First-principles data

With PBEsol, we obtain for monoclinic Ca2LaInS4 (#10) a volume of the unit cell (8 atoms) of 196.2 Å³ and a volume per atom of 24.53 Å³. With r2SCAN, we obtain for orthorhombic Cs2PtAs2 (#63) a unit cell volume (20 atoms) of 689.2 Å³. With r2SCAN, we obtain for tetragonal ScTaFe2 (#123) a unit-cell volume (4 atoms) of 58.56 Å³. Calculations on Y2CoAuC (Cmmm) with PET-OMat-S (machine-learned potential) yield a conventional cell volume (Z = 2) of 182.2 Å³ and a volume per atom of 18.22 Å³.